vdW-DF-cx gives thorium oxide sulfide in P4/nmm, #129 a unit-cell volume (Z = 2) of 104.9 Å³.
PET-OMat-S (machine-learned potential) gives CoCu7Al2 in Pm a volume of the conventional unit cell of 123.4 Å³, a number of formula units Z of 1 and a volume per atom of 12.34 Å³.